DFT results

Formula; Space group; Functional; Mean net atomic charge of Mn from Bader analysis [e]; Mean net atomic charge of As from Bader analysis [e]; Mean net atomic charge of P from Bader analysis [e]
hexagonal Mn2AsP; P-6m2, #187; DFT-r2SCAN; 0.91; -0.79; -1.02